Simulation summary

| crystal | symmetry | system | theory | remark | E_f [eV per atom] |
|---|---|---|---|---|---|
| Lu2C2N4O | C2/c, #15 | - | PBEsol | - | -1.31 |
| Zr2Al | I4/mcm, #140 | - | r2SCAN | - | -0.36 |
| YScC3N6 | Cm, #8 | m/n superlattice, m = 1, n = 1 | mBEEF | doubtful: it includes the strain energy of another functional's geometry | -0.89 |
| TiFe3Al2 | P4/mmm, #123 | - | r2SCAN | - | -0.21 |
| Ba3Al2Ge4 | C2/m, #12 | - | r2SCAN | - | -0.56 |
| LaYAs2Te2 | Pmc21 | 1 + 1 superlattice | r2SCAN | - | -1.40 |
| Tl3NpPu2Te6 | C2/m, #12 | - | r2SCAN+rVV10 | - | -1.04 |
| RbPb2PuCl8 | Pmmm, #47 | - | r2SCAN+rVV10 | - | -1.92 |
| Mg2PdZn | P4/mmm | - | r2SCAN | - | -0.43 |
| Y2LiSi2 | P4/mbm | - | r2SCAN | - | -0.72 |
| V2OCl4 | P21/m, #11 | - | r2SCAN+U+rVV10 | - | -1.68 |
| HgCoS2 | P63/mmc, #194 | - | PBEsol | - | -0.34 |
| Sc8Hf2N9 | P-1, #2 | - | r2SCAN | - | -2.07 |
| V3W4Cr | P4/mmm, #123 | - | r2SCAN | - | -0.04 |
| MgSc2O | R-3m, #166 | - | optB86b-vdW | - | -1.60 |
| Ag2HgSiTe2Se2 | C2, #5 | - | HSE06 | - | -0.28 |
| C8H6ClN3O2S4 | P-1 | - | r2SCAN+rVV10 | - | -0.05 |
| Sr2LiCuP2 | Pmm2, #25 | m/n superlattice, m = 1, n = 1 | HSE06 | - | -0.95 |
| LuCr2Mo5O12 | R3 | - | r2SCAN+U | - | -2.26 |
| AcAs | Fm-3m, #225 | - | LAK | - | -1.69 |
| Mo2Ni | I4/mcm, #140 | - | PBEsol | - | 0.06 |
| Zr2MoC3 | P-3m1, #164 | - | r2SCAN | - | -0.65 |
| MgPd3Au2 | Cmmm, #65 | - | r2SCAN | - | -0.37 |
| CsSc3Ru2Sn | I4/mmm, #139 | ISPIN = 1 | r2SCAN | - | -0.51 |